DFT results

r2SCAN gives W3Mo3B4 in Amm2 a N(E_F) including spin-orbit coupling of 0.44 per eV per atom.
r2SCAN predicts that Li₄Pd₂TlGe in P-4m2, No. 115 has a N(E_F) including spin-orbit coupling of 0.34 per eV per atom.
r2SCAN+rVV10 gives Eu₂AgTe₄ in P-4m2, No. 115 a N(E_F) including spin-orbit coupling of 0.92 per eV per atom.
r2SCAN gives Pd₂Pt₈Al in Immm, No. 71 a N(E_F) including spin-orbit coupling of 0.84 per eV per atom.
r2SCAN+rVV10 predicts that BiCu₂Te₃ in Cc, No. 9 has a N(E_F) including spin-orbit coupling of 0.49 per eV per atom.
r2SCAN predicts that GdPt in Pnma, No. 62 has a N(E_F) including spin-orbit coupling of 0.53 per eV per atom.
r2SCAN+rVV10 predicts that La₆Bi₂Sb₃Se in C2/m, No. 12 has a N(E_F) including spin-orbit coupling of 0.24 per eV per atom.
r2SCAN+rVV10 gives La₄InBiO in Cmcm, No. 63 a N(E_F) including spin-orbit coupling of 0.68 per eV per atom.
r2SCAN gives CoNi₂Pt₆ in P-1, No. 2 a N(E_F) including spin-orbit coupling of 0.99 per eV per atom and a spin-orbit-corrected cohesive energy E_coh of 5.04 eV/atom.
r2SCAN+rVV10 gives FrFeP in C2/m, No. 12 a N(E_F) including spin-orbit coupling of 0.57 per eV per atom.
r2SCAN+rVV10 predicts that Ba₄AlBi₈ in Pmm2, No. 25 has a N(E_F) including spin-orbit coupling of 0.46 per eV per atom.
r2SCAN gives La2Pt3Si in Pmm2 a N(E_F) including spin-orbit coupling of 0.52 per eV per atom and a spin-orbit-corrected cohesive energy E_coh of 5.81 eV/atom.
r2SCAN gives Y₂PtGa in P2₁/m, No. 11 a N(E_F) including spin-orbit coupling of 0.70 per eV per atom.
r2SCAN predicts that Pb₂P₃O₁₀ in Cm, No. 8 has a N(E_F) including spin-orbit coupling of 0.32 per eV per atom.
r2SCAN gives Sc₄PdPt₂Ag in R-3m, No. 166 a N(E_F) including spin-orbit coupling of 0.59 per eV per atom.
r2SCAN gives Ta5W4Mo in P4/mmm a N(E_F) including spin-orbit coupling of 0.76 per eV per atom.